DFT results

Formula & Symmetry & Case & Theory & Remark & Result \\
\hline
ilmenite-type MgSnO3 & R-3 & Mn on Sn's site & HSE06 hybrid DFT & - & (+/0) charge transition level above the VBM 0.35 eV; (+/0) charge transition level below the CBM 4.16 eV; (0/-) charge transition level above the VBM 3.16 eV; (0/-) charge transition level below the CBM 1.35 eV; (-/2-) charge transition level above the VBM 4.14 eV; (-/2-) charge transition level below the CBM 0.38 eV \\
amorphous SrTiO3 & - & Si on Ti's site, mean over sites & r2SCAN meta-GGA & the same calculation in HSE06 failed its lab check; a learned potential made the glass & (+/0) charge transition level above the VBM 0.22 eV; (0/-) charge transition level above the VBM 3.37 eV; (-/2-) charge transition level above the VBM 3.57 eV \\
Cs2CdSn3Se8 & P212121 & Cs on Cd's site & r2SCAN+rVV10 with HSE06 band edges & - & (+/0) charge transition level above the VBM 0.84 eV; (+/0) charge transition level below the CBM 1.17 eV; (0/-) charge transition level above the VBM 1.03 eV; (0/-) charge transition level below the CBM 0.99 eV \\
hafnium zirconate & Pc, monoclinic & Ta at the Hf position (Ta_Hf), ordered mixed crystal & r2SCAN meta-GGA & some electrons of Ta_Hf(-3) may be the host's own & (-/3-) charge transition level above the VBM 4.35 eV \\